DFT results

CaCo2SiSb (I4mm); PBEsol; unit-cell volume: 166.7 Å³; number of formula units Z: 2